Calculated properties

| Crystal | Symmetry | Theory | Result |
|---|---|---|---|
| CuMg₃₀BSe₃₂ | P4̄3m | HSEsol | unit-cell volume (Z = 1) 1619 Å³ |
| Pt3Ni2 | C2/m | PET-OMat-S (machine-learned potential) | conventional cell volume (10 atoms) 138.4 Å³ |
| vacancy-ordered double perovskite cesium tin(IV) chloride | - | PBEsol | unit cell volume (Z = 4) 1112 Å³ |
| Fe₈B₁₅C | P1 | r2SCAN | unit cell volume (24 atoms) 169.9 Å³; volume per atom 7.080 Å³ |
| LiCrTe₂ | P3̄m1 | PBEsol | volume of the unit cell (Z = 1) 88.69 Å³; volume per atom 22.17 Å³ |
| In₇N₂P₃As₂ | Imm2 | PET-OMat-S (machine-learned potential) | unit cell volume (Z = 2) 668.0 Å³ |
| Sc₃Pt₂In | P4/mmm | PET-OMat-S (machine-learned potential) | volume of the unit cell 117.9 Å³; number of atoms in the cell 6 |
| HgIn₂Te₂ | R3̄m | r²SCAN+rVV10 | unit cell volume (hexagonal axes, Z = 3) 553.2 Å³ |
| VSnO₄ | I4₁md | CHGNet 0.3.0 (machine-learned potential) | conventional cell volume 276.6 Å³; number of atoms in the cell 24 |
| i-MAX Zr₂Cr₄Al₃C₃ | - | r2SCAN | volume of the unit cell 612.0 Å³; number of formula units Z 4 |
| Ge₅S₂Se₂Te | C2/m | PET-OMat-S (machine-learned potential) | conventional cell volume 460.0 Å³; number of formula units Z 2 |
| C₈H₄F₄N₂O₄ | C2/c | r²SCAN+rVV10 | volume of the unit cell (88 atoms) 901.1 Å³; volume per atom 10.24 Å³ |
| Li₂NiO₂ | P3̄m1 | r2SCAN | volume of the conventional unit cell 41.39 Å³; number of formula units Z 1; volume per atom 8.279 Å³ |
| Ga₈SbBr₈Cl₇ | P1 | rev-vdW-DF2 | unit cell volume 731.8 Å³; number of atoms in the cell 24 |
| VNbS₄ | P6̄m2 | rVV10 | unit cell volume (Z = 1) 114.5 Å³; volume per atom 19.08 Å³ |
| Rb₅Fe₂CrO₆ | I4̄2d | PBE+U | conventional cell volume (56 atoms) 1177 Å³ |
| WSSe | P-6m2 | PET-OMAD-S+D3(BJ) (machine-learned potential) | cell volume V (Z = 2) 105.8 Å³ |
| MgNiAl4 | Pmma | r2SCAN | unit cell volume 193.7 Å³; number of atoms in the cell 12 |
| CaIn₂P₂ | P6₃/mmc | r²SCAN+rVV10 | unit cell volume 245.0 Å³; number of atoms in the cell 10 |
| PtAl₄ | R3̄m | rev-vdW-DF2 | conventional cell volume (hexagonal axes) 241.1 Å³; number of formula units Z 3 |
| Zr₂VW₃Si₃ | Amm2 | PET-OMat-S (machine-learned potential) | unit cell volume 289.2 Å³; number of formula units Z 2 |
| CdHg₃Se₄ | I4̄2m | PET-MAD-S 1.6+D3(BJ) (machine-learned potential) | conventional cell volume 464.6 Å³; number of atoms in the cell 16 |
| Cs₃K₃Ba₄Ta₂O₁₂ | Cm | r²SCAN+rVV10 | volume of the unit cell 908.2 Å³; number of formula units Z 2; volume per atom 18.92 Å³ |
| BaPtCuZn | R3m | AM05 | unit cell volume (hexagonal axes, 12 atoms) 265.8 Å³ |
| NaY₂PaSe₆ | R3 | r²SCAN+rVV10 | unit cell volume (hexagonal axes, 30 atoms) 862.2 Å³ |
| MoSb₂ | C2/m | r2SCAN | unit cell volume (12 atoms) 257.6 Å³ |
| SrMgAlSi₃ | P3m1 | vdW-DF2 | volume of the unit cell 130.5 Å³; number of formula units Z 1 |
| Cs₂NbVBr₆ | Pmma | r²SCAN+U+rVV10 | unit-cell volume 622.2 Å³; number of formula units Z 2; volume per atom 31.11 Å³ |
| Mg₄PtPd₂Ag | R3̄m | r2SCAN | volume of the unit cell (hexagonal axes, Z = 3) 387.4 Å³; volume per atom 16.14 Å³ |
| Zr₄Ni₅Pt₃Sn₄ | P4̄3m | r²SCAN+rVV10 | volume of the conventional unit cell (Z = 1) 262.4 Å³ |
| MoTa3Co8 | P3m1 | LDA | unit cell volume (Z = 1) 141.2 Å³; volume per atom 11.76 Å³ |
| Hg5S4Se | I-4m2 | PBEsol | unit cell volume (20 atoms) 522.6 Å³ |